Calculated properties

formula, space group, system, method, remark, result
La4GeBiSe2, "P2/m, No. 10", -, r2SCAN+rVV10, -, states at the Fermi level 0.30 per eV per atom
Ba2Sc2O5, Pbam, -, r2SCAN+rVV10, -, formation energy -3.49 eV/atom
Ca4Ag3Sn, "R-3m, No. 166", -, r²SCAN, -, absorption of a small sphere in water (400 to 700 nm) 33 μm²/μm³; absorption of a small sphere in water (700 to 1350 nm) 4.7 μm²/μm³
YBiO2Se, "P21/m, No. 11", -, r²SCAN, -, formation energy -2.22 eV/atom
Cs2LiGeBr5, "Cmc21, No. 36", -, r2SCAN+rVV10, -, electron density of states mass 2.0 m_e; effective density of conduction states at 300 K 7e+19 per cm³; distance to the next conduction band 0.00 eV; hole mass 2.3 m_e; hole density of states mass 3.7 m_e; effective density of valence states at 300 K 1.8e+20 per cm³
Sc3Zr, P4/mmm, -, SCAN+rVV10, -, volume 24.1 Å³/atom
ZnAlBO4, I-4, -, r2SCAN+D4, -, lowest optical phonon at the zone centre (negative if imaginary) 186.8 cm⁻¹; mean electronic relative permittivity 2.969; long-wavelength refractive index (mean over directions) 1.723; birefringence (extraordinary less ordinary index) -0.005
Rb3CrO3F3, "R3, No. 146", -, HISS, -, mean electron effective mass 2.87 m_e
FeZrF6, "Immm, No. 71", -, r2SCAN+U shifted to the HSE06 gap, -, refractive index at long wavelengths 1.46; electronic permittivity 2.13; refractive index at 589 nm 1.47; birefringence at long wavelengths 0.013; birefringence at 589 nm 0.016; Abbe number 44
AgNiO(AsO4), "P-1, No. 2", -, r2SCAN+U, -, bulk modulus 76 GPa
La4RuCd, F-43m, -, r²SCAN, -, states at the Fermi level 0.98 per eV per atom
Li2TaNbO6, "R3, No. 146", "V_O, 9b site (0.05, 0.34, 0.78)", r2SCAN with HSE06 band edges, further charges may be stable, zero phonon line (hole capture at charge +1) 4.17 eV; relaxation energy (hole capture at charge +1) 0.94 eV; mean phonon energy (hole capture at charge +1) 62 meV; lower bound on the Huang Rhys factor (hole capture at charge +1) 15.1; classical barrier to nonradiative capture (hole capture at charge +1) 2.80 eV; emission peak if radiative (hole capture at charge +1) 3.24 eV
NbB2(10-11) [P6/mmm] on a Ti5Si3(10-10) [P63/mcm] substrate, -, -, r2SCAN+rVV10, -, work of separation 4.25 J/m²; shortest distance across 2.13 Å; contact potential 0.71 eV
CoMnWO6, "P-31c, No. 163", -, r2SCAN+U, -, rms displacement along one axis at 298 K (Co) 0.074 Å; rms displacement along one axis at 298 K (Mn) 0.061 Å; rms displacement along one axis at 298 K (W) 0.062 Å; rms displacement along one axis at 298 K (O) 0.072 Å
Pt3TeS8, "R-3m, No. 166", -, r2SCAN+rVV10, -, energy above hull 78 meV/atom; cohesive energy 4.04 eV/atom; density 6.40 g/cm³; formation energy with spin-orbit coupling -0.255 eV/atom
CaHfO3, "R-3c, No. 167", conduction electrons, r2SCAN + SOC, -, Seebeck coefficient at 600 K (doping 1e+18 per cm³) -560 μV/K; Seebeck coefficient at 600 K (doping 1e+19 per cm³) -365 μV/K; Seebeck coefficient at 600 K (doping 1e+20 per cm³) -192 μV/K; Seebeck coefficient at 600 K (doping 1e+21 per cm³) -95 μV/K